First-principles data

| Compound | Symmetry | Method | Result |
|---|---|---|---|
| gadolinium aluminum garnet (Al5Gd3O12) | - | PET-OMat-S (machine-learned potential) | unit cell volume 1818 Å³; number of formula units Z 8; volume per atom 11.36 Å³ |
| magnesium mercury cadmium telluride (MgHg2CdTe4) | I-42m, No. 121 | HSE06 | unit cell volume 558.7 Å³; number of formula units Z 2 |
| Al3PAs2 | P3m1, No. 156 | PBEsol | cell volume (Z = 1) 132.4 Å³ |
| Zr3S4Se2 | Cm | r²SCAN+rVV10 | volume of the conventional unit cell (18 atoms) 428.8 Å³ |
| Li2Ba2SbBi | P-6m2, No. 187 | r2SCAN | volume of the unit cell (Z = 1) 196.8 Å³; volume per atom 32.80 Å³ |
| intermetallic VMnIrGa | Imm2, No. 44 | r2SCAN | conventional cell volume (Z = 2) 110.4 Å³ |
| Hf2TaWSi2 | Pmn21 | r2SCAN | volume of the unit cell 203.1 Å³; number of formula units Z 2 |
| zircon-type LuVO4 | I41/amd | PET-OMat-S (machine-learned potential) | volume of the unit cell 313.3 Å³; number of atoms in the cell 24 |
| ScAsSe | I4/mmm, No. 139 | PBEsol | volume of the unit cell 228.1 Å³; number of atoms in the cell 12 |
| lead ruthenium oxide (PbRu2O6) | P-31m, No. 162 | HSE06 | conventional cell volume 120.0 Å³; number of atoms in the cell 9; volume per atom 13.34 Å³ |
| mercury telluride (HgTe) | P4_2/mnm, No. 136 | HSE06 | unit cell volume (8 atoms) 299.7 Å³ |
| hafnium tantalum titanium silicide (HfTaTi6Si8) | Pmm2, No. 25 | SevenNet-l3i5 (machine-learned potential) | cell volume 244.5 Å³; number of atoms in the cell 16 |